DFT results

BaCuSi (P4/nmm) was studied in r²SCAN+rVV10, where its lattice strain on going from bulk to free-standing monolayer equals 0.2 %, its interlayer d-spacing of the bulk equals 9.62 angstrom and its min. interlayer contact length equals 5.13 angstrom.
Within r²SCAN+rVV10, GaGeS (R-3m) is found to have a lattice strain on going from bulk to free-standing monolayer of 0.0 %, an interlayer d-spacing of the bulk of 10.82 angstrom and a min. interlayer contact length of 3.81 angstrom.